First-principles data

compound, symmetry, case, functional, remark, result
HfTa2O7, Ima2, -, r²SCAN+rVV10, -, total magnetic moment per atom 0.0 μB per atom
LiHg2AlSe4, I-4, -, PET-MAD-S 1.6+D3(BJ) (machine-learned potential), -, shear modulus (VRH average) 16.05 GPa; Young's modulus E in the Hill approximation 42.97 GPa; C11 57.27 GPa; C12 40.05 GPa; C13 37.04 GPa; C33 57.55 GPa
CsNiI3, P63/mmc, -, r²SCAN+U+rVV10, -, "hole effective mass in the ab plane 1.0 m_e; c-axis hole mass mh,c 1.5 m_e"
BaMg7Zn5, Imm2, -, r²SCAN, -, unscreened Drude plasma energy 4.29 eV; lowest unscreened intraband plasma energy over electric-field directions 3.60 eV; lowest plasmon energy ħω_pl 10.96 eV; −Re(ε)/Im(ε) at a wavelength of 633 nm 1.1; solar-weighted absorptance of an optically thick sample 22 %; luminous transmittance of a 10 nm thick film 18 %
AlRh2NiC, P4/mmm, -, HISS, -, min. optical phonon freq. at Γ (imag. as negative) 92.02 cm⁻¹
EuCu2Ge2, I4/mmm, -, r²SCAN, -, shear modulus of elasticity 51.9 GPa; modulus of elasticity 131 GPa; Poisson's ratio σ 0.26; crystal density 7.98 g cm⁻³; inverse volume compressibility 89.2 GPa; universal anisotropic index 0.25
HoCo2B2, I4/mmm, -, r²SCAN, -, partial DOS of Ho 5d states at EF per eV and Ho atom 0.31; partial DOS of Co 3d states at EF per eV and Co atom 0.35; partial DOS of B 2p states at EF per eV and B atom 0.15
Rb4RuO4, I4/m, -, r²SCAN, -, nearest-neighbour bond length d(Ru–O) 1.90 angstrom; nearest-neighbour bond length d(Rb–O) 2.69 angstrom
La1.8Bi0.2Sn2O7, Fd-3m, statistically disordered mixed crystal, r²SCAN, "The cell didn't keep the structure that is given, since the atoms of one kind of site moved 0.08 Å together, so its values are those of a distorted form", ⟨La–O⟩ bond length 2.55 angstrom; ⟨Bi–O⟩ bond length 2.58 angstrom
Mo3Mn8Ru, P3m1, -, r²SCAN, -, E_form 0.1 eV/atom
weberite-type Ho3TaO7, -, -, r²SCAN, -, electron polaron coupling constant α 3.33; polaronic binding energy of a conduction electron 248 meV; hole–LO-phonon Fröhlich coupling αh 3.83; binding energy of the hole polaron 288 meV; polaron effective mass mp* (holes) 5.0 m_e
Ga2GePo, I-42d, -, r²SCAN+rVV10, -, ε2^inter(3 eV) 14; ε2^inter(5 eV) 9.4